DFT results

| compound | functional | remark | calculated Tauc band gap [eV] | refractive index at a wavelength of 633 nm |
|---|---|---|---|---|
| glassy (Ta2O5)0.4(SiO2)0.267(HfO2)0.252(Al2O3)0.081 | r2SCAN with HSE06's shift | a learned potential made the glass | 4.865 | 1.940 |
| a-Zr0.7Y0.21Hf0.09O1.676N0.146 | r2SCAN with HSE06's shift | a learned potential made the glass | 4.19 | 2.213 |